Bi10 O24 Se3 (C2, monoclinic) by r2SCAN → barrier height for polarisation switching, upper bound 89.0 meV per atom, upper bound on the polar well depth 89.0 meV per atom, upper limit on the intrinsic ferroelectric switching field E<sub>sw</sub> 149 MV/cm, energy of the nonpolar reference structure relative to the polar phase 89.0 meV per atom
NH<sub>4</sub>NaPO<sub>3</sub>F·H<sub>2</sub>O (Pc, monoclinic) by r2SCAN+rVV10 → barrier height for polarisation switching, upper bound 114 meV per atom, upper bound on the polar well depth 114 meV per atom, upper limit on the intrinsic ferroelectric switching field E<sub>sw</sub> 67.5 MV/cm, energy of the nonpolar reference structure relative to the polar phase 114 meV per atom